crystal, space group, case, method, remark, result
molybdenum dinitride, No. 187, -, DFT (r2SCAN), -, effective hole mass parallel to the ab plane 0.53 mₑ; hole effective mass along c 0.32 mₑ
AuBi16O56Zr15, No. 1, -, DFT (r2SCAN), -, mass density 7.37 g/cc; cohesive energy (E_coh) 5.69 eV atom⁻¹
amorphous C76Si13H11 at 2.265 g/cm³, -, -, r2SCAN+rVV10, a learned potential made the glass, "cv (harmonic, 500 K) 1.24 J/(g K); cv (harmonic, 600 K) 1.37 J/(g K)"
Cr3Te4, No. 12, -, PET-OMat-S (machine-learned potential), -, formation energy per atom -0.19 eV atom⁻¹
YPd3Au2, Cmmm, -, DFT (r2SCAN), "metallic, and in good metals electrons carry most of the heat", bulk/shear modulus ratio 2.85; longitudinal acoustic velocity 4.05 km/s; shear sound velocity 1.98 km/s; mean acoustic wave velocity 2.22 km/s; ΘD 256 K; glass limit of κ_lat 0.67 W/(m K)
Pd3V, No. 221, -, hybrid DFT (HSE06), not the ground state; doubtful, minimum optical phonon frequency ω_min at the Γ point (imaginary modes negative) 115.5 cm-1
NbRuRhCu, Pmmm, on the lattice of NbRuNiCu, hybrid DFT (HSE06), -, minimum optical phonon frequency ω_min at the Γ point (imaginary modes negative) 152.9 cm-1
AgMoTaW, No. 47, -, DFT-PBEsol, without LO-TO splitting, top zone-centre optical mode 244 cm-1
tetragonal Ba2OTe (001)/PbFCl-type CaHBr (001) interface, -, -, r2SCAN+rVV10 with HSE06 band edges, -, band offset VBM(Ba2OTe) − VBM(CaHBr) 3.03 eV; band offset CBM(Ba2OTe) − CBM(CaHBr) 0.289 eV
NiGeO3, C2/m, -, r2SCAN+U, -, bulk modulus B0 153 GPa
AlO6Sr2U, No. 225, -, r2SCAN+U, -, U-site μ_spin magnitude (incl. SOC) 0.81 μB
interface between amorphous Zr0.6Si0.4O2 and GaN, -, -, r2SCAN with hybrid band edges, a learned potential made the glass, valence band discontinuity (hole barrier) 1.496 eV
Br7CsIn2Sn2, No. 44, -, r2SCAN+rVV10, -, energy spacing of the two uppermost valence bands 0.21 eV
Fe2MoP12, No. 60, -, hybrid DFT (HSE06), -, theoretical Eg (direct) 1.02 eV; theoretical Eg (with SOC) 0.64 eV
YScPd2Al4, Amm2, -, DFT (r2SCAN), -, free-carrier plasma energy without interband screening 3.83 eV; lowest principal unscreened plasma frequency 2.93 eV; lowest bulk plasmon energy 15.05 eV; −ε1/ε2 at 633 nm 0.15; αs (opaque sample) 43 %; visible light transmittance of a 10 nm film 25 %
AgCoF6Rh, No. 149, T/K = 300, r2SCAN+U, -, cubic-to-harmonic force ratio in percent at classical thermal displacements 20; percentage contribution of four-phonon processes to the scattering of heat-carrying phonons 15; percentage contribution of tunneling to thermal conductivity 12